Calculated properties

## CuAu-ordered InGaSb₂
PET-OMAD-S+D3(BJ) (machine-learned potential) results
unit cell volume: 121.4 Å³
number of formula units Z: 1

## Hf₂ZrNi (P4/mmm)
r2SCAN+rVV10 results
unit cell volume: 75.34 Å³
number of formula units Z: 1
volume per atom: 18.83 Å³

## HfMoO₄F₂ (Pmmm)
PET-OMAD-S (machine-learned potential) results
unit cell volume: 123.7 Å³
number of formula units Z: 1

## Sc₂TiPtN (P4/mmm)
PBEsol results
unit cell volume: 75.41 Å³
number of atoms in the cell: 5